DFT results

| Crystal | Symmetry | System | Method | Remark | Result |
|---|---|---|---|---|---|
| trigonal Zn2GaAl3 | P-3m1, no. 164 | - | r2SCAN | - | mass per unit volume 4.96 g/cc; energy relative to competing phases 46 meV atom⁻¹; atomization energy per atom 2.71 eV atom⁻¹; density of states at the Fermi level 0.36 per eV per atom |
| orthorhombic LiMoSiO4 | Pnma, no. 62 | double counting: following, bands: r2scan, kelvin: 600 | r²SCAN+DMFT at 600 K | - | relative DMFT spectral weight of the magnetic ions at the poorer gap edge (taken as 0 for no gap or a gap set by a wide band) 85 % |
| orthorhombic MgScAlS4 | Imma, no. 74 | - | r²SCAN shifted to the HSE06 gap | - | calculated absorption onset energy minus bandgap 0.75 eV; photon energy hν at the 10 per micron onset of direct absorption 3.68 eV; 589 nm absorption coefficient due to k-conserving transitions 0.098 per μm; η_max of an ideal 0.5 μm thick solar cell (direct transitions only) 10.1 % |
| hexagonal Nb4AuC2S | P-6m2, no. 187 | - | r2SCAN | - | reflectance at 450 nm 49 %; reflectance at 550 nm 52 %; reflectance at 633 nm 57 %; reflectance at 650 nm 59 % |
| orthorhombic Y2Si5 | Cmcm, no. 63 | treated as non-magnetic | r2SCAN | - | atomic volume 20.6 A^3/atom |
| cubic Laves phase PuAl2 | - | - | r2SCAN | - | color coordinate L* 78; colour parameter a* 4; CIELAB yellow-blue coordinate b* -2; C* (CIELAB color) 4 |
| monoclinic C4H12AlLi | P21/c, no. 14 | - | HSE06 | - | calculated VBM–CBM gap 5.85 eV |
| hexagonal SrPtP | P-6m2, no. 187 | - | r2SCAN | - | mass per unit volume 7.888 g/cc; mean nearest-neighbour distance 2.670 angstrom; lattice constant a 4.097 angstrom; c-axis lattice parameter 4.543 angstrom; average Sr-site bond length (12 nearest neighbors) 3.279 angstrom |
| perovskite Ti3AlN(110)/half-Heusler VFeSb(110) contact | - | - | r²SCAN+rVV10 with HSE06 band edges | this method failed a lab check: a barrier's change between two metals on one substrate | n-type SBH 0.67 eV; p-type SBH 0.78 eV |
| C15 TaBe2 | - | treated as non-magnetic | r2SCAN | - | ΔEf -0.22 eV atom⁻¹ |
| tetragonal Ba2AgZn3Ga4 | P-4m2, no. 115 | - | r2SCAN | - | reflectance at 450 nm 53 %; reflectance at 550 nm 53 %; reflectance at 633 nm 60 %; reflectance at 650 nm 61 % |
| a-Mo70N30 (at.%) | - | - | r2SCAN | a learned potential made the glass; some cells are partly ordered | vibrational specific heat (harmonic, T = 500 K) 0.325 kJ/(kg K); vibrational specific heat (harmonic, T = 600 K) 0.332 kJ/(kg K) |
| hexagonal Co(10-10) with a tetragonal LaOF(101) overlayer | - | - | r²SCAN+rVV10 | this method missed its lab check | static εzz of the film (z along the normal) 13.7 |
| La2Si2O7 | P21/c | - | r²SCAN shifted to the HSE06 gap | - | photon energy hν at the 1 per micron onset of direct absorption 6.78 eV; calculated absorption onset energy minus bandgap 0.49 eV; photon energy hν at the 10 per micron onset of direct absorption 7.02 eV; 589 nm absorption coefficient due to k-conserving transitions 0.00 per μm; η_max of an ideal 0.5 μm thick solar cell (direct transitions only) 0.0 % |
| tetragonal CoPtRu2Al4 | P4mm, no. 99 | constrained to the CoPtNi2Al4 lattice | PBEsol+DMFT | - | long-time d-shell moment in the paramagnet (maximum over sites) 0.190 μB; maximum short-time (τ = 0) d-shell moment 1.343 μB; m*/m_band 1.244 |
| hexagonal Zr5Al3C | P63/mcm, no. 193 | - | r2SCAN | - | electrical resistivity along the a axis at 300 K 270 μΩ cm; ρc(300 K) 46 μΩ cm |
| orthorhombic SnPtTe4 | Imma, no. 74 | - | PET-OMAD-S (machine-learned potential) | - | frequency of the lowest Γ-point optical mode (negative values denote imaginary frequencies) 29.69 cm-1 |
| Ni9CuSb2 | P4/mmm | - | r2SCAN | - | Ni 3d projected DOS at the Fermi level (states/eV per Ni atom) 0.40; Cu 3d projected DOS at the Fermi level (states/eV per Cu atom) 0.24; Sb 5s projected DOS at the Fermi level (states/eV per Sb atom) 0.040; Sb 5p projected DOS at the Fermi level (states/eV per Sb atom) 0.13 |
| Rb3SiS3 | C2/m | - | r²SCAN+rVV10 | - | energy above hull (E_hull) 0.0 meV atom⁻¹; atomization energy per atom 3.71 eV atom⁻¹; mass per unit volume 3.03 g/cc |
| monoclinic Na2ZnPt2O6 | C2/m, no. 12 | - | r2SCAN | without LO-TO splitting | top zone-centre optical mode 592 cm-1 |
| orthorhombic lead antimonate | Ima2, no. 46 | at T = 600 K | r2SCAN | - | lattice thermal conductivity 1.2 W/m·K; phonon thermal conductivity of the isotopically pure crystal 1.2 W/m·K; lattice contribution to the thermal conductivity with 100 nm grains 1.2 W/m·K; lattice thermal diffusivity 0.44 mm²/s; volumetric heat capacity at constant volume 2.75 MJ/(m³ K); heat-capacity-weighted mean anharmonic linewidth relative to frequency (%) 7.1 |
| monoclinic Sr3Mg7Ge4 | C2/m, no. 12 | - | r2SCAN | - | bulk elastic modulus 45 GPa |
| rhombohedral CaCu4As2 | R-3m, no. 166 | - | r2SCAN | - | atomic volume 15.8 A^3/atom |
| tetragonal Hf4ZrBN4 | I4/m, no. 87 | - | PET-MAD-S 1.6 (machine-learned potential) | - | c44 128.8 GPa; maximum phonon frequency at Γ (simulation cell) 669.6 cm-1; mixing enthalpy with respect to I4/m Hf5BN4 and I4/m Zr5BN4 -4.671 meV atom⁻¹; Hill-averaged Poisson ratio 0.203; longitudinal sound velocity vl (polycrystalline) 5.966 km s⁻¹; aggregate shear-wave velocity VS 3.644 km s⁻¹ |